Computed values

compound & symmetry & functional & result \\
\hline
Cd$_{4}$BeS$_{5}$ & I$\bar{4}$, no. 82 & DFT-r2SCAN & volume of the conventional unit cell 453.0 Å³; number of atoms in the cell 20; volume per atom 22.65 Å³ \\
LiVF$_{6}$ & Fm$\bar{3}$m, no. 225 & DFT (LDA) & volume of the conventional unit cell (32 atoms) 403.5 Å³; volume per atom 12.61 Å³ \\
CsRbLi$_{2}$Br$_{4}$ & Imm2, no. 44 & DFT-PBEsol & volume of the conventional unit cell (16 atoms) 509.9 Å³ \\
TaCo$_{5}$ & Cmmm, no. 65 & MACE-MPA-0 (machine-learned potential) & volume of the conventional unit cell 141.5 Å³; number of atoms in the cell 12 \\
TaIrRhZn & Imm2 & r2SCAN+D3(BJ) & volume of the conventional unit cell (Z = 2) 115.9 Å³ \\
Ca2Ni3Sn & P63/mmc & DFT-r2SCAN & volume of the conventional unit cell 209.6 Å³; number of atoms in the cell 12; volume per atom 17.47 Å³ \\
RbICl & P$\bar{1}$, no. 2 & DFT-PBEsol & volume of the conventional unit cell 239.0 Å³; number of formula units Z 2; volume per atom 39.83 Å³ \\
LiYRh$_{4}$ & F$\bar{4}$3m, no. 216 & DFT-PBEsol & volume of the conventional unit cell (Z = 4) 388.6 Å³ \\
perovskite-type Sc$_{3}$BIn & - & MACE-MPA-0 (machine-learned potential) & volume of the conventional unit cell 100.6 Å³; number of atoms in the cell 5; volume per atom 20.12 Å³ \\
K3GaS3 & P21/c & DFT-PBE & volume of the conventional unit cell 811.9 Å³; number of formula units Z 4 \\
Na$_{2}$TeBr$_{6}$ & Fm$\bar{3}$m, no. 225 & PET-MAD-S 1.6+D3(BJ) (machine-learned potential) & volume of the conventional unit cell (Z = 4) 1149 Å³; volume per atom 31.91 Å³ \\
Pt$_{3}$Au & P$\bar{6}$m2, no. 187 & r2SCAN+rVV10 & volume of the conventional unit cell (Z = 1) 63.04 Å³ \\
Ba3Mg2As4 & C2/m & r2SCAN+rVV10 & volume of the conventional unit cell (Z = 2) 527.6 Å³; volume per atom 29.31 Å³ \\
Y$_{2}$GaAl$_{4}$Si & Amm2, no. 38 & DFT-r2SCAN & volume of the conventional unit cell 304.0 Å³; number of atoms in the cell 16 \\
LaPdCuCd & R3m, no. 160 & DFT-r2SCAN & volume of the conventional unit cell (hexagonal axes, 12 atoms) 259.3 Å³ \\
CsPaO$_{3}$ & Pm$\bar{3}$m, no. 221 & DFT-r2SCAN & volume of the conventional unit cell 86.95 Å³; number of formula units Z 1 \\